Calculated properties

| crystal | case | theory | remark | result |
|---|---|---|---|---|
| a-Sr–Ti–O (20 at.% Sr, 20 at.% Ti and 60 at.% O) | chlorine interstitial | HSE06 | this method failed its lab check; a learned potential made the glass | σ[ε(+1/0)] over sites, level referenced to the VBM 0.15 eV; σ[ε(0/-1)] over sites, level referenced to the VBM 0.14 eV; σ[ε(+1/-1)] over sites, level referenced to the VBM 0.06 eV |
| a-Hf–Si–N–O (18.2 at.% Hf, 18.2 at.% Si, 18.2 at.% N and 45.5 at.% O) | titanium substituting for hafnium | HSE06 | this method failed its lab check in oxides; a learned potential made the glass | σ[ε(+1/0)] over sites, level referenced to the VBM 0.13 eV; σ[ε(0/-1)] over sites, level referenced to the VBM 0.32 eV; σ[ε(-1/-2)] over sites, level referenced to the VBM 0.27 eV |
| amorphous HfSiO4 | Re on Hf's site | HSE06 | this method failed its lab check; a learned potential made the glass | σ[ε(+3/+2)] over sites, level referenced to the VBM 0.70 eV; σ[ε(+2/+1)] over sites, level referenced to the VBM 0.55 eV; σ[ε(+1/0)] over sites, level referenced to the VBM 0.56 eV; σ[ε(0/-1)] over sites, level referenced to the VBM 0.28 eV; σ[ε(+2/0)] over sites, level referenced to the VBM 0.48 eV |
| a-Si–N–O (40 at.% Si, 40 at.% N and 20 at.% O) | germanium substituting for silicon | HSE06 | this method failed its lab check in oxides; a learned potential made the glass | σ[ε(0/-1)] over sites, level referenced to the VBM 0.65 eV; σ[ε(-1/-2)] over sites, level referenced to the VBM 0.58 eV; σ[ε(0/-2)] over sites, level referenced to the VBM 0.34 eV |